When Mg3PbS4 (Pm-3m) is calculated with r²SCAN, the mean atomic volume is 20.4 Å³/atom.
When Al2InGaSb4 (P-42m) is calculated with PET-OMat-S (machine-learned potential), the bulk modulus B_0 is 46 GPa.
When ordered Mg0.5Cd0.5Cl2 (No. 166) is calculated with HSE, the theoretical electronic band gap is 5.42 eV.
We ran r²SCAN on BCaLi (No. 62) and found that its heat of formation is -0.05 eV/atom.
We ran GGA-PBEsol on LiPdH (P-6m2) and found that its net spin moment is 0.00 μB/atom.
When ScGaN2 (P4/mmm) is calculated with GGA-PBEsol, the lattice constant a is 3.082 Å, the c-axis lattice parameter is 4.391 Å, the density ρ is 5.682 g/cm3, the average nearest-neighbor distance is 2.179 Å and the average distance from Ga to its 6 nearest neighbors is 2.185 Å.
We ran EAM (force field) on Mg4AgAu3 (Im-3m) and found that its mean atomic volume is 19.2 Å³/atom.
We ran PBEsol+D3(BJ) on a nanosheet of ordered As2S1.5Se1.5 (No. 8) (2 layers) and found that its theoretical electronic band gap is 0.79 eV. In the lab, bulk As2S1.5Se1.5 (amorphous) shows an optical gap of 2.0 eV.